## rhombohedral Ag6InF12 (R-3, no. 148)
DFT-r2SCAN results
distance to the convex hull: 9 meV atom⁻¹
crystal binding energy relative to isolated atoms: 3.18 eV/atom
ρ: 5.83 g/cm³

## Zr3SBr7 (P3m1)
r2SCAN+rVV10 results
distance to the convex hull: 26 meV atom⁻¹
crystal binding energy relative to isolated atoms: 4.47 eV/atom
ρ: 4.68 g/cm³

## trigonal HgGaSeBr (P3m1, no. 156)
r2SCAN+rVV10 results
distance to the convex hull: 69 meV atom⁻¹
crystal binding energy relative to isolated atoms: 2.54 eV/atom
ρ: 6.20 g/cm³
SOC-corrected formation energy: -0.530 eV/atom

## orthorhombic Cs2ZrBi2 (Ibam, no. 72)
r2SCAN+rVV10 results
distance to the convex hull: 17 meV atom⁻¹
crystal binding energy relative to isolated atoms: 3.05 eV/atom
ρ: 5.31 g/cm³
SOC-corrected formation energy: -0.512 eV/atom

## monoclinic Cs3GeSe3 (C2/c, no. 15)
r2SCAN+rVV10 results
distance to the convex hull: 0.0 meV atom⁻¹
crystal binding energy relative to isolated atoms: 3.28 eV/atom
ρ: 4.56 g/cm³

## RbBeVSe3 (Cmcm)
DFT-r2SCAN results
distance to the convex hull: 18 meV atom⁻¹
crystal binding energy relative to isolated atoms: 3.90 eV/atom
ρ: 4.46 g/cm³

## Ca2Cd2As3 (C2/m)
DFT-r2SCAN results
distance to the convex hull: 23 meV atom⁻¹
crystal binding energy relative to isolated atoms: 3.01 eV/atom
ρ: 5.19 g/cm³

## TlCrTeO6 (P-31c)
DFT-r2SCAN results
distance to the convex hull: 0.0 meV atom⁻¹
crystal binding energy relative to isolated atoms: 4.18 eV/atom
ρ: 7.35 g/cm³
SOC-corrected formation energy: -1.398 eV/atom

## trigonal CsLa(SeO4)2 (P-3, no. 147)
DFT-r2SCAN results
distance to the convex hull: 45 meV atom⁻¹
crystal binding energy relative to isolated atoms: 4.38 eV/atom
ρ: 3.75 g/cm³

## monoclinic HfOSCl6 (P21/c, no. 14)
r2SCAN+rVV10 results
distance to the convex hull: 0.0 meV atom⁻¹
crystal binding energy relative to isolated atoms: 3.81 eV/atom
ρ: 3.22 g/cm³
SOC-corrected formation energy: -1.533 eV/atom

## orthorhombic Na3RaAs2 (Immm, no. 71)
r2SCAN+rVV10 results
distance to the convex hull: 40 meV atom⁻¹
crystal binding energy relative to isolated atoms: 2.59 eV/atom
ρ: 4.40 g/cm³
SOC-corrected formation energy: -0.730 eV/atom

## RbHgPdF6 (C2)
DFT-r2SCAN results
distance to the convex hull: 71 meV atom⁻¹
crystal binding energy relative to isolated atoms: 3.05 eV/atom
ρ: 4.86 g/cm³
SOC-corrected formation energy: -1.868 eV/atom